Calculated properties

LaLi4In (#65)
functional: PBEsol
lowest optical phonon at the zone centre (negative if imaginary): 46.31 cm⁻¹
electron-phonon coupling constant λ: 0.448
electrons' mean free path at 300 K: 4.041 nm

DyNiP (#194)
functional: r2SCAN
interband ε2 (3 eV): 5.8
interband ε2 (5 eV): 8.7

silver tantalate (AgTaO3) (#148)
functional: r2SCAN
field gradient Vzz (O): 1.65 ×10²¹ V/m²
field gradient's asymmetry (O): 0.53
quadrupole coupling size (O): 1.02 MHz
highest NQR line (O): 0.292 MHz

CoZnGa2 (P42/mnm)
functional: r2SCAN
shear modulus: 66 GPa
Young's modulus: 165 GPa

GaP (R3m)
functional: r2SCAN
bulk modulus: 88 GPa
expt.: GaP (F-43m): bulk modulus = 88 GPa (293 K)

R-3m As(0001) on Pmn21 Cu2HgSiS4(010)
functional: r²SCAN+rVV10
remark: this method failed a lab check: work of separation
work of separation: 0.447 J/m²

K2ZnSi2O6 (#20), T/K = 300
functional: r2SCAN
lattice thermal conductivity within one 100 nm grain (a): 1.0 W/(m K)
lattice thermal conductivity within one 100 nm grain (b): 1.2 W/(m K)
lattice thermal conductivity within one 100 nm grain (c): 1.8 W/(m K)

CoNiCu3Al5 (P4mm), (110) surface, 4.1 Å film
functional: r2SCAN
net magnetic moment: 0.12 μB per atom

SnNbS2 (#194)
functional: r2SCAN
mean Bader basin volume (Sn): 27.5 Å³
mean Bader basin volume (Nb): 13.1 Å³
mean Bader basin volume (S): 22.0 Å³

RuGa deposited on InGaP2(001)
functional: r²SCAN with HSE06 band edges
remark: this method failed its lab check
electron barrier: 0.85 eV
hole barrier: 0.88 eV

lithium magnesium phosphate (LiMgPO4) (#62), free carriers (electrons)
functional: HSE06 + SOC
highest power factor over relaxation time (300 K): 3.0 ×10¹⁰ W/(m K² s)
highest power factor over relaxation time (600 K): 8.2 ×10¹⁰ W/(m K² s)
highest power factor over relaxation time (900 K): 15 ×10¹⁰ W/(m K² s)

C17H14N4S (#4)
functional: r²SCAN+rVV10
mean Bader charge (C): 0.15 e
mean Bader charge (H): 0.13 e
mean Bader charge (N): -1.07 e
mean Bader charge (S): -0.03 e

YSnF7 (#14), antisite Y on the Sn sublattice (Y_Sn)
functional: r²SCAN with HSE06 band edges
remark: further charges may be stable
emission width at 300 K (electron capture at charge 0): 1.01 eV

YAg3Se3 (P-31m)
functional: HSE06
volume: 23.9 Å³ per atom

Pb6SSe4Te (#156), +2.4% (0001) biaxial strain, out-of-plane dimension fixed
functional: PBEsol
remark: doubtful: the gap is so narrow that the bands may be inverted
mean electron effective mass: 0.13 electron masses

C20H14F4O4 (#2), at p = 1 GPa
functional: HSE06+D3(BJ)
lowest optical phonon at the zone centre (negative if imaginary): 36.53 cm⁻¹

Cs2NaCoF6 (#12)
functional: r²SCAN+U
mean Bader charge (Cs): 0.92 e
mean Bader charge (Na): 0.90 e
mean Bader charge (Co): 1.97 e
mean Bader charge (F): -0.79 e

C16H20N2 (#14)
functional: r²SCAN+rVV10
elastic constant (C44): 7.7 GPa
elastic constant (C55): 6.3 GPa
elastic constant (C66): 12.8 GPa
elastic constant (C15): -0.8 GPa
elastic constant (C25): -1.4 GPa
elastic constant (C35): 1.4 GPa

ordered VW2.5Mo2.5 (#12)
functional: r2SCAN
bulk modulus: 281 GPa

Hf2MoPt (#123)
functional: PBEsol
theoretical band gap: 0.00 eV

Al2AsSb (P-4m2), -1.5% uniaxial strain along [110], other dimensions held
functional: r2SCAN
mean distance to the nearest neighbour: 2.524 Å
shortest distance from As to its first shell of neighbours: 2.490 Å
longest distance from As to its first shell of neighbours: 2.490 Å

strontium hydride fluoride (SrHF) (#62)
functional: r2SCAN
hole mass (along a): 2.9 m_e
hole mass (along c): 2.9 m_e
hole mass (along b): 5.6 m_e

Ba2Pd6ZnAs (C2/m)
functional: r2SCAN
mean Bader basin volume (Ba): 26.5 Å³
mean Bader basin volume (Pd): 21.8 Å³
mean Bader basin volume (Zn): 15.6 Å³
mean Bader basin volume (As): 19.0 Å³

Fe2Ru9Cu (P4/mmm)
functional: PET-OMat-S (machine-learned potential)
volume: 13.2 Å³ per atom